DFT-PBEsol gives stannic oxide (I-42d) a lowest optical phonon at the zone centre (negative if imaginary) of 109.6 cm⁻¹.
GFN1-xTB (tight binding) predicts that AlB5N4P2 (Amm2) has a lowest optical phonon at the zone centre (negative if imaginary) of -249.1 cm⁻¹.
MACE-MPA-0 (machine-learned potential) gives gamma titanium monoaluminide (pressure: 10 GPa) a lowest optical phonon at the zone centre (negative if imaginary) of 260.9 cm⁻¹.
DFT-PBEsol gives carborundum (P3m1) (pressure: 2.5 GPa) a lowest optical phonon at the zone centre (negative if imaginary) of 163.3 cm⁻¹, a mean lattice thermal conductivity at 300 K of 435.0 W/(m K), a lattice thermal conductivity across the c axis at 300 K of 467.4 W/(m K), a lattice thermal conductivity along the c axis at 300 K of 370.3 W/(m K) and a mean lattice thermal conductivity at 300 K with a single isotope of each element of 494.2 W/(m K). Experimentally, SiC (4H, P63mc) at ambient pressure has a thermal conductivity of 345 W/(m K) (single crystal, along c, 300 K, semi-insulating). Experimentally, SiC (6H, P63mc) at ambient pressure has a thermal conductivity of 4.9 W/(cm K) (300 K). Experimentally, SiC (α, P63mc) at ambient pressure has a thermal conductivity of 490 W/(m K) (in the basal plane).
DFT-r2SCAN gives Re3Os (Pm-3n) a lowest optical phonon at the zone centre (negative if imaginary) of 61.21 cm⁻¹.
DFT-r2SCAN gives GaAuPdSb (P3m1) a lowest optical phonon at the zone centre (negative if imaginary) of 61.28 cm⁻¹.
PET-OMAD-S (machine-learned potential) gives Ti2MoAl (Fm-3m) a lowest optical phonon at the zone centre (negative if imaginary) of 177.1 cm⁻¹.
PET-OMat-S (machine-learned potential) predicts that CdTi3N (Pm-3m) has a lowest optical phonon at the zone centre (negative if imaginary) of 163.3 cm⁻¹.
PET-OMat-S (machine-learned potential) predicts that Pd8PtFe2Mn (Pmm2) has a lowest optical phonon at the zone centre (negative if imaginary) of 68.35 cm⁻¹.
PBE+D3(BJ) predicts that Li2MgO2 (P-3m1) has a lowest optical phonon at the zone centre (negative if imaginary) of 317.2 cm⁻¹, a mean electronic relative permittivity of 3.030, a long-wavelength refractive index (mean over directions) of 1.741 and a birefringence (extraordinary less ordinary index) of 0.011.
SevenNet-l3i5 (machine-learned potential) predicts that Ga4AsSb3 (Amm2) has a lowest optical phonon at the zone centre (negative if imaginary) of 43.81 cm⁻¹.
DFT (LDA) gives alpha-hafnium metal (pressure: 6 GPa) a lowest optical phonon at the zone centre (negative if imaginary) of 72.75 cm⁻¹.